First-principles data

monoclinic AgGaSSe (Cc); PET-OMat-S (machine-learned potential); unit cell volume 381.6 Å³; number of formula units Z 4; volume per atom 23.85 Å³
tetragonal Cs₂TaCl₄I₂ (I4/mmm); r2SCAN+SOC; conventional cell volume 647.3 Å³; number of atoms in the cell 18; volume per atom 35.96 Å³
B1 ZrN; MACE-MPA-0 (machine-learned potential); conventional cell volume 97.94 Å³; number of atoms in the cell 8
rhombohedral NbReO₆ (R3); r²SCAN; cell volume V (hexagonal axes, 24 atoms) 327.8 Å³; volume per atom 13.66 Å³
trigonal ZrWHf₂N₄ (P3̄m1); PET-OMat-S (machine-learned potential); volume of the unit cell (8 atoms) 94.05 Å³; volume per atom 11.76 Å³
hexagonal ZrOsGa (P6̄2m); HSE06; cell volume 147.1 Å³; number of atoms in the cell 9; volume per atom 16.34 Å³
monoclinic Cs₂SnP₂ (C2/c); r2SCAN+rVV10; cell volume 725.6 Å³; number of atoms in the cell 20
cubic AgBiO₃ (Im3̄); r²SCAN; volume of the unit cell (Z = 8) 564.8 Å³
ZnAl3 (Cmmm); MACE-MPA-0 (machine-learned potential); volume of the unit cell 130.1 Å³; number of atoms in the cell 8
hexagonal TlNiBr₃ (P6₃/mmc); r2SCAN+rVV10; volume of the unit cell (Z = 4) 525.6 Å³; volume per atom 26.28 Å³
orthorhombic Cd₅Cu (Cmmm); PET-OMAD-S (machine-learned potential); volume of the unit cell 224.9 Å³; number of atoms in the cell 12
LaPt6Sb (P4/mmm); r²SCAN; cell volume V 141.6 Å³; number of atoms in the cell 8; volume per atom 17.70 Å³
orthorhombic Au₄Br₃Cl (Imm2); PBE+D3(BJ); volume of the unit cell 433.9 Å³; number of formula units Z 2
B27 TiSi; PET-OMat-S (machine-learned potential); cell volume (8 atoms) 119.6 Å³
orthorhombic Lu₄PdPt₃P₄ (Fmm2); HSE06; volume of the unit cell 872.9 Å³; number of atoms in the cell 48
α-GeTe (R3m); rev-vdW-DF2; conventional cell volume (hexagonal axes) 165.9 Å³; number of atoms in the cell 6; volume per atom 27.65 Å³
D022 TaAl₃ (I4/mmm); RPBE; unit-cell volume 128.2 Å³; number of atoms in the cell 8
CsTlF2 (C2/c); r2SCAN+rVV10; unit cell volume (16 atoms) 379.2 Å³
tetragonal KSr₂RuTc₂O₉ (I4/mmm); HSE06; conventional cell volume 723.6 Å³; number of atoms in the cell 60; volume per atom 12.06 Å³
cubic Rb₂SiH₆ (Fm3̄m); MACE-MPA-0 (machine-learned potential); volume of the conventional unit cell (Z = 4) 523.8 Å³
trigonal AgCd₇Ga₂₇Al₅N₃₂ (P3m1); r²SCAN; volume of the conventional unit cell 885.6 Å³; number of atoms in the cell 72
monoclinic MnCo₃ (C2/m); MEAM (force field); cell volume V 89.67 Å³; number of atoms in the cell 8; volume per atom 11.21 Å³
rhombohedral HfZrTa₂N₄ (R3m); PET-OMat-S (machine-learned potential); unit cell volume (hexagonal axes) 271.7 Å³; number of atoms in the cell 24
Mg4HgS5 (R3m); r²SCAN; cell volume (hexagonal axes) 700.2 Å³; number of formula units Z 3